Ta-Nb compound Ta3Nb4 [I4/mmm], (110)-oriented surface, 7.0 Å thick film by r2SCAN+SOC => density of states N(E) averaged over approximately EF ± 0.2 eV 1.217 states/eV per atom